Calculated properties

crystal; space group; method; result
Al7InAs8; P-3m1; MS-PBEl; "volume of the conventional unit cell 303.0 Å³; number of formula units Z 1"
cubic NbIr₃; Pm3̄m, No. 221; PET-MAD-S 1.6 (machine-learned potential); "volume of the conventional unit cell 59.34 Å³; number of atoms in the cell 4"
rhombohedral calcium titanium oxide; R3̄, No. 148; PBEsol; "volume of the conventional unit cell (hexagonal axes) 358.0 Å³; number of atoms in the cell 30; volume per atom 11.93 Å³"
orthorhombic Ti₅VN₃; Cmmm, No. 65; r²SCAN; "volume of the conventional unit cell 431.3 Å³; number of atoms in the cell 36"
orthorhombic Ba₂CdAs₂; Cmc2₁, No. 36; HSE06+D3; "volume of the conventional unit cell (Z = 4) 615.8 Å³; volume per atom 30.79 Å³"
trigonal Ba₂Cu₆In; P3̄m1, No. 164; PET-OMat-S (machine-learned potential); volume of the conventional unit cell (9 atoms) 187.7 Å³
tetragonal TmTiGe; P4/nmm, No. 129; r²SCAN; "volume of the conventional unit cell 121.6 Å³; number of formula units Z 2"
In2SeS; Pmn21; HSE06; "volume of the conventional unit cell 215.6 Å³; number of atoms in the cell 8; volume per atom 26.95 Å³"
tetragonal CsRbS; P4₂/mmc, No. 131; PBEsol; volume of the conventional unit cell (6 atoms) 242.1 Å³
Hf2ZrS3Se3; R3; rev-vdW-DF2; volume of the conventional unit cell (hexagonal axes, Z = 3) 634.9 Å³
rhombohedral SrSn₂N₂; R3̄m, No. 166; optB86b-vdW; "volume of the conventional unit cell (hexagonal axes) 285.3 Å³; number of atoms in the cell 15; volume per atom 19.02 Å³"
Ge3Sn3N8; R3; PBEsol; "volume of the conventional unit cell (hexagonal axes) 547.2 Å³; number of formula units Z 3"